Calculated properties

Within DFT (r2SCAN), orthorhombic nickel digermanide (space group Cmce, No. 64) (biaxially strained by +1% in the (010) plane) is found to have a distance from germanium to the furthest atom in its first coordination sphere of 3.087 Å and a strain along the (010) plane normal of -0.676 %. Within DFT (r2SCAN), monoclinic LiCa₂Mg₂AlN₄ (space group C2/m, No. 12) is found to have a theoretical energy gap of 2.35 eV. Within r2SCAN+SOC, orthorhombic Ba₅H(BO₃)₃ (space group C222₁, No. 20) is found to have a VB spin splitting of 0.00 meV and a spin-orbit-induced spin splitting in the conduction band of 12 meV. Within DFT (r2SCAN), monoclinic Cu₂ZnSiTeS₃ (space group Cm, No. 8) is found to have a stiffness coefficient c46 of -1.7 GPa. Within r2SCAN+rVV10, orthorhombic ZrGe₂(010) on top of cubic CaSe(100) (remark: this method failed a lab check: work of separation) is found to have a separation work of 0.883 J/m2. Within SevenNet-0 (machine-learned potential), tetragonal Cr₇Al (space group I4/mmm, No. 139) is found to have a C44 of 15.90 GPa, a Voigt-Reuss-Hill Poisson ratio ν_VRH of 0.426, a vL (polycrystal) of 5.517 km/s, a polycrystalline transverse sound velocity of 1.985 km/s and an elastic Debye temperature θD of 293.3 K. Within DFT (r2SCAN), monoclinic CaSn₂F₆ (space group C2/c, No. 15) is found to have an effective mass of electrons of 2.50 m₀. Substitutional N on the O site in rhombohedral Ba₂SrWO₆ (space group R3̄, No. 148) was studied in r2SCAN with HSE06 band edges, where its (+3/+2) level relative to the valence band maximum equals 0.82 eV, its (+3/+2) level's depth below the conduction band minimum equals 3.62 eV, its (+2/+1) level relative to the valence band maximum equals 1.82 eV, its (+2/+1) level's depth below the conduction band minimum equals 2.62 eV, its (+1/-1) level relative to the valence band maximum equals 2.07 eV and its (+1/-1) level's depth below the conduction band minimum equals 2.37 eV.